## GaScAs<sub>2</sub> [R-3m]
PBEsol results
unit-cell volume (hexagonal axes): 234.0 Å³
number of atoms in the cell: 12
volume per atom: 19.50 Å³

## Sn<sub>3</sub>O<sub>5</sub>Te [P-62m]
r²SCAN+rVV10 results
unit cell volume (Z = 2): 372.1 Å³

## Sc<sub>5</sub>RbTe<sub>2</sub>Se<sub>6</sub> [Cm]
r²SCAN results
unit cell volume: 777.9 Å³
number of formula units Z: 2

## SnScY [P4/nmm]
SCAN results
unit cell volume (6 atoms): 156.7 Å³
volume per atom: 26.11 Å³

## K<sub>3</sub>SbFe<sub>2</sub>O<sub>6</sub> [C2/m]
PBE+U results
unit cell volume (Z = 2): 335.5 Å³
volume per atom: 13.98 Å³

## Nb<sub>5</sub>TiB<sub>6</sub>S<sub>6</sub> [P31m]
r²SCAN results
unit cell volume: 260.6 Å³
number of atoms in the cell: 18

## Zr<sub>2</sub>Hf<sub>2</sub>P<sub>3</sub>O [Cmmm]
r²SCAN results
unit cell volume (16 atoms): 265.1 Å³
volume per atom: 16.57 Å³

## LiO<sub>2</sub>Br [P4<sub>2</sub>/ncm]
SevenNet-l3i5+D3(BJ) (machine-learned potential) results
conventional cell volume: 223.5 Å³
number of atoms in the cell: 16

## Ag<sub>2</sub>LiGe [Fm-3m]
PET-OMAD-S (machine-learned potential) results
unit cell volume (16 atoms): 249.4 Å³
volume per atom: 15.59 Å³

## ZrTi<sub>3</sub>O [Pm-3m]
vdW-DF2 results
unit-cell volume: 81.06 Å³
number of formula units Z: 1

## NpK<sub>3</sub>Cl<sub>6</sub> [P2<sub>1</sub>/c]
r²SCAN+rVV10 results
volume of the conventional unit cell (Z = 2): 621.0 Å³

## FeNbAs [P-62m]
PBEsol results
remark: not the ground state
cell volume V (Z = 3): 123.5 Å³

## C<sub>5</sub>H<sub>10</sub>N<sub>2</sub>O [Cc]
r²SCAN+rVV10 results
cell volume V: 617.0 Å³
number of formula units Z: 4

## Sr3Ca2Fe3O12 [R3]
r²SCAN+U results
unit-cell volume (hexagonal axes): 727.8 Å³
number of formula units Z: 3
volume per atom: 12.13 Å³

## SnHfS<sub>2</sub>Se<sub>2</sub> [P2/m]
rev-vdW-DF2 results
conventional cell volume (6 atoms): 146.1 Å³
volume per atom: 24.36 Å³

## AlIn<sub>3</sub>SbP<sub>3</sub> [Pmm2]
LDA results
cell volume V: 204.6 Å³
number of atoms in the cell: 8